According to HSE06+D3, orthorhombic LiTiO(AsO$_{4}$) (space group Cmme) has a conventional cell volume of 363.5 Å³ and a number of atoms in the cell of 32.
At the r²SCAN+D3(BJ)-ATM level, triclinic C$_{7}$H$_{3}$ClN$_{2}$O$_{2}$ (space group P$\bar{1}$) shows a conventional cell volume (Z = 2) of 369.3 Å³.
According to r2SCAN, antiperovskite Ca$_{3}$SnN has a conventional cell volume (Z = 1) of 116.6 Å³.
According to r2SCAN, rhombohedral MoCo$_{2}$Si$_{3}$ (space group R3m) has a conventional cell volume (hexagonal axes, Z = 3) of 238.9 Å³ and a volume per atom of 13.27 Å³.
According to PBE, tetragonal LaYV$_{2}$O$_{6}$ (space group P4/mmm) (remark: not the ground state) has a conventional cell volume of 115.2 Å³ and a number of atoms in the cell of 10.
According to rev-vdW-DF2, tetragonal VNO$_{5}$ (space group P4/nmm) has a conventional cell volume of 144.8 Å³ and a number of atoms in the cell of 14.
According to BLYP, fcc Cu has a conventional cell volume of 49.74 Å³ and a number of atoms in the cell of 4.
At the PET-OMAD-S+D3(BJ) (machine-learned potential) level, γ-InSe (space group R3m) shows a conventional cell volume (hexagonal axes, 12 atoms) of 327.6 Å³ and a volume per atom of 27.30 Å³.
According to r2SCAN, tellurite (TeO$_{2}$) has a conventional cell volume of 382.3 Å³, a number of atoms in the cell of 24 and a volume per atom of 15.93 Å³.
According to r²SCAN+D4, monoclinic CsK$_{3}$Au$_{2}$Sb$_{2}$ (space group Pm) has a conventional cell volume of 285.1 Å³, a number of formula units Z of 1 and a volume per atom of 35.64 Å³.
At the MS-PBEl level, rhombohedral Mg$_{2}$Pt$_{3}$As (space group R$\bar{3}$m) shows a conventional cell volume (hexagonal axes) of 298.3 Å³ and a number of atoms in the cell of 18.
At the r2SCAN level, tetragonal Li$_{2}$AlInSe$_{4}$ (space group I$\bar{4}$) shows a conventional cell volume of 395.6 Å³ and a number of atoms in the cell of 16.
According to HSE06, hexagonal TaCuSe$_{2}$ (space group P6$_{3}$mc) has a conventional cell volume of 149.3 Å³, a number of atoms in the cell of 8 and a volume per atom of 18.66 Å³.
At the r2SCAN level, orthorhombic CsPbI$_{3}$ (space group Cmcm) shows a conventional cell volume (20 atoms) of 940.3 Å³.
At the PET-OMAD-S (machine-learned potential) level, rhombohedral PtCuAl$_{4}$ (space group R$\bar{3}$m) shows a conventional cell volume (hexagonal axes) of 295.2 Å³, a number of formula units Z of 3 and a volume per atom of 16.40 Å³.
At the PBEsol level, hexagonal PtCuAl$_{2}$ (space group P$\bar{6}$m2) shows a conventional cell volume (Z = 1) of 56.86 Å³.